First-principles data

orthorhombic Al2InPdPt2Zr3 [Amm2, #38] | r2SCAN | interband ε2 at 0.5 eV 14 | interband ε2 at 0.75 eV 24 | interband ε2 at 1 eV 35 | interband ε2 at 1.25 eV 25 | interband ε2 at 1.5 eV 25 | interband ε2 at 2 eV 32
TiRh5P [P4/mmm] | r2SCAN | interband ε2 at 3 eV 30 | interband ε2 at 5 eV 8.8
monoclinic Ca2In3Sn4 [C2/m, #12] | r2SCAN | interband ε2 at 0.5 eV 98 | interband ε2 at 0.75 eV 63 | interband ε2 at 1 eV 48 | interband ε2 at 1.25 eV 45 | interband ε2 at 1.5 eV 45 | interband ε2 at 2 eV 26
orthorhombic CuIn [Cmcm, #63] | r2SCAN | interband ε2 at 0.5 eV 117 | interband ε2 at 0.75 eV 60 | interband ε2 at 1 eV 29 | interband ε2 at 1.25 eV 15 | interband ε2 at 1.5 eV 9.0 | interband ε2 at 2 eV 18